Simulation summary

Formula & Space group & Functional & Remark & Result \\
\hline
Nb$_2$Mo$_3$ & P4/mmm, no. 123 & r2SCAN meta-GGA & - & cell volume V (Z = 2) 164.7 Å³ \\
hcp Mg & - & DFT (PBEsol) & - & cell volume V 44.93 Å³; number of atoms in the cell 2 \\
Na$_2$LiScSb$_2$ & P$\bar{4}$m2, no. 115 & r2SCAN meta-GGA & - & cell volume V (Z = 1) 162.5 Å³ \\
LuCmO$_3$ & Pnma, no. 62 & r2SCAN meta-GGA & - & cell volume V (20 atoms) 281.6 Å³ \\
CaZrAl2Pb2 & I4mm & DFT-LDA & - & cell volume V 266.4 Å³; number of formula units Z 2; volume per atom 22.20 Å³ \\
HfFe$_2$Sn & Fm$\bar{3}$m, no. 225 & DFT (PBEsol) & - & cell volume V (Z = 4) 230.2 Å³ \\
Mg$_2$MnHgTe$_4$ & P3m1, no. 156 & DFT (PBEsol) & not the ground state & cell volume V 262.9 Å³; number of atoms in the cell 8 \\
PtSi$_2$P$_2$ & P2$_1$, no. 4 & r2SCAN+rVV10 & - & cell volume V 166.5 Å³; number of atoms in the cell 10 \\
cubic perovskite CsCaF$_3$ & - & DFT (PBEsol) & - & cell volume V (Z = 1) 90.32 Å³ \\
HfTiSe$_2$Te$_2$ & P2/m, no. 10 & rVV10 & - & cell volume V 162.7 Å³; number of formula units Z 1 \\
Pr$_5$GeSi$_2$ & I4/mcm, no. 140 & r2SCAN meta-GGA & - & cell volume V (Z = 4) 880.6 Å³ \\
LuCuCr$_3$O$_8$ & P3m1, no. 156 & PBE+U & - & cell volume V (Z = 1) 150.9 Å³; volume per atom 11.61 Å³ \\
Zr$_5$Sn$_3$ & P6$_3$/mcm, no. 193 & r2SCAN meta-GGA & - & cell volume V (Z = 2) 364.5 Å³ \\
Xe & Fm$\bar{3}$m, no. 225 & rVV10 & - & cell volume V 217.5 Å³; number of atoms in the cell 4 \\
AgGaTe2 & I-42d & MACE-MPA-0 (machine-learned potential) & - & cell volume V (Z = 4) 508.4 Å³ \\
Hf3ZrO8 & I-42m & DFT (PBE) & - & cell volume V 268.2 Å³; number of atoms in the cell 24 \\
Ba$_4$CoFe$_3$O$_{11}$ & I4mm, no. 107 & r2SCAN meta-GGA & - & cell volume V 499.7 Å³; number of atoms in the cell 38; volume per atom 13.15 Å³ \\
CuGaSn & I4mm, no. 107 & AM05 & - & cell volume V 107.1 Å³; number of atoms in the cell 6 \\
TaOsFeZn & Imm2, no. 44 & DFT (PBEsol) & - & cell volume V (8 atoms) 109.9 Å³; volume per atom 13.73 Å³ \\
LiVOsSi & F-43m & DFT-LDA & - & cell volume V (16 atoms) 193.6 Å³ \\
NiCu$_5$ & C2/m, no. 12 & DFT-LDA & - & cell volume V 130.6 Å³; number of atoms in the cell 12 \\
Hf$_3$MnIr$_2$ & Cmmm, no. 65 & r2SCAN meta-GGA & - & cell volume V (12 atoms) 201.1 Å³ \\
Co$_3$PtAl$_2$ & Cm, no. 8 & EAM (force field) & doubtful: it relaxed to a cell whose proportions differ from the given one's by over 8% & cell volume V (12 atoms) 158.7 Å³; volume per atom 13.23 Å³ \\
Cu$_3$VS$_3$Se & R3m, no. 160 & HSE06 hybrid DFT & - & cell volume V (hexagonal axes, 24 atoms) 500.8 Å³; volume per atom 20.86 Å³ \\
Zn5S2Se3 & Imm2 & DFT (PBEsol) & - & cell volume V 420.8 Å³; number of formula units Z 2; volume per atom 21.04 Å³ \\
VP$_2$ & C2/m, no. 12 & SevenNet-0 (machine-learned potential) & - & cell volume V (Z = 4) 164.6 Å³ \\
Mg$_2$Cd$_3$S$_2$Te$_3$ & Imm2, no. 44 & r2SCAN meta-GGA & - & cell volume V 602.7 Å³; number of atoms in the cell 20 \\
bulk Janus 3R-MoSSe & - & PBE+D3(BJ) & - & cell volume V (hexagonal axes, Z = 3) 165.5 Å³ \\
Li$_2$CdPbO$_4$ & I$\bar{4}$2m, no. 121 & DFT (PBEsol) & - & cell volume V (16 atoms) 202.2 Å³ \\
AuGeSb & P2$_1$3, no. 198 & PET-MAD-S 1.6 (machine-learned potential) & - & cell volume V (12 atoms) 266.9 Å³ \\
Au$_3$Sb & Pm$\bar{3}$m, no. 221 & PET-OMat-S (machine-learned potential) & - & cell volume V (4 atoms) 79.82 Å³ \\
Ca$_4$Cd$_2$As$_2$BiSb & Cm, no. 8 & PET-OMAD-S+D3(BJ) (machine-learned potential) & - & cell volume V 511.1 Å³; number of formula units Z 2 \\